Calculated properties

r2SCAN+rVV10 run on LaCu2Sb2O4Te2 (I4/mmm) finished: reflectance (450 nm) = 25 %, reflectance (550 nm) = 23 %, reflectance (633 nm) = 29 %, reflectance (650 nm) = 30 %
r2SCAN run on NiAgSb4 (P2_1/c) finished: reflectance (450 nm) = 65 %, reflectance (550 nm) = 68 %, reflectance (633 nm) = 67 %, reflectance (650 nm) = 67 %
r2SCAN run on Pt2Au3Zn4 (C2/m) finished: reflectance (450 nm) = 46 %, reflectance (550 nm) = 65 %, reflectance (633 nm) = 70 %, reflectance (650 nm) = 71 %
r2SCAN run on Zr6IrZn5 (Cmmm) finished: reflectance (450 nm) = 52 %, reflectance (550 nm) = 57 %, reflectance (633 nm) = 56 %, reflectance (650 nm) = 56 %
r2SCAN run on CaMgIr4 (F-43m) finished: reflectance (450 nm) = 74 %, reflectance (550 nm) = 65 %, reflectance (633 nm) = 71 %, reflectance (650 nm) = 71 %
r2SCAN run on AuIn2Ga2 (P4/mbm) finished: reflectance (450 nm) = 82 %, reflectance (550 nm) = 82 %, reflectance (633 nm) = 81 %, reflectance (650 nm) = 81 %
r2SCAN run on La2Ag4Al5 (Fmmm) finished: reflectance (450 nm) = 56 %, reflectance (550 nm) = 59 %, reflectance (633 nm) = 59 %, reflectance (650 nm) = 59 %
r2SCAN run on CaYMg2 (P4/mmm) finished: reflectance (450 nm) = 51 %, reflectance (550 nm) = 49 %, reflectance (633 nm) = 51 %, reflectance (650 nm) = 53 %
r2SCAN run on HfTa5C6 (C2/m) finished: reflectance (450 nm) = 27 %, reflectance (550 nm) = 49 %, reflectance (633 nm) = 66 %, reflectance (650 nm) = 67 %
r2SCAN run on neptunium dodecaboride (Fm-3m) finished: reflectance (450 nm) = 45 %, reflectance (550 nm) = 43 %, reflectance (633 nm) = 46 %, reflectance (650 nm) = 45 %
r2SCAN run on Sc3Cu2Ga (P4/mmm) finished: reflectance (450 nm) = 40 %, reflectance (550 nm) = 46 %, reflectance (633 nm) = 51 %, reflectance (650 nm) = 50 %
r2SCAN run on Ca3AgIn3Sn2 (P-62m) finished: reflectance (450 nm) = 54 %, reflectance (550 nm) = 61 %, reflectance (633 nm) = 65 %, reflectance (650 nm) = 65 %
r2SCAN run on Ba2MgRh2 (Immm) finished: reflectance (450 nm) = 48 %, reflectance (550 nm) = 45 %, reflectance (633 nm) = 51 %, reflectance (650 nm) = 52 %
r2SCAN run on Cu3Ag (R-3m) finished: reflectance (450 nm) = 55 %, reflectance (550 nm) = 68 %, reflectance (633 nm) = 76 %, reflectance (650 nm) = 79 %
r2SCAN run on Ti10Ge6C (P-31m) finished: reflectance (450 nm) = 46 %, reflectance (550 nm) = 48 %, reflectance (633 nm) = 49 %, reflectance (650 nm) = 49 %
r2SCAN run on BaAg3 (Pmmn) finished: reflectance (450 nm) = 61 %, reflectance (550 nm) = 64 %, reflectance (633 nm) = 69 %, reflectance (650 nm) = 69 %
r2SCAN run on Sr2Au4Sn3Sb (P-4m2) finished: reflectance (450 nm) = 47 %, reflectance (550 nm) = 52 %, reflectance (633 nm) = 55 %, reflectance (650 nm) = 55 %
r2SCAN run on Cu2FeAl (P4/mmm) finished: reflectance (450 nm) = 65 %, reflectance (550 nm) = 60 %, reflectance (633 nm) = 68 %, reflectance (650 nm) = 68 %
r2SCAN+rVV10 run on BaAu2BiAs (P2_1/m) finished: reflectance (450 nm) = 47 %, reflectance (550 nm) = 45 %, reflectance (633 nm) = 48 %, reflectance (650 nm) = 48 %
r2SCAN+rVV10 run on La2InBi (Cmcm) finished: reflectance (450 nm) = 42 %, reflectance (550 nm) = 41 %, reflectance (633 nm) = 43 %, reflectance (650 nm) = 43 %
r2SCAN run on Ba3Rh2Hg2 (C2/m) finished: reflectance (450 nm) = 45 %, reflectance (550 nm) = 48 %, reflectance (633 nm) = 49 %, reflectance (650 nm) = 48 %
r2SCAN run on TbPtIn (P-62m) finished: reflectance (450 nm) = 50 %, reflectance (550 nm) = 50 %, reflectance (633 nm) = 49 %, reflectance (650 nm) = 49 %
r2SCAN run on Ca3Pd2Ge7 (Cmmm) finished: reflectance (450 nm) = 52 %, reflectance (550 nm) = 57 %, reflectance (633 nm) = 66 %, reflectance (650 nm) = 67 %
r2SCAN+rVV10 run on Y8Ge3BiTe4 (R-3m) finished: reflectance (450 nm) = 33 %, reflectance (550 nm) = 37 %, reflectance (633 nm) = 40 %, reflectance (650 nm) = 40 %